{"compound": "ordered In0.75Ga0.25As0.75Sb0.25", "space_group": "Pm, monoclinic", "system": "ε = +1.5% along [001], all other strain components zero", "method": "PET-OMat-S (machine-learned potential)", "remark": "without LO-TO splitting", "highest Γ-point phonon frequency [1/cm]": 207}
{"compound": "Nd14Bi6O15", "space_group": "Amm2, orthorhombic", "method": "r2SCAN, for the best-conducting or the mean polarisation", "lowest plasmon energy for the most conductive or the average polarisation [eV]": 2.10}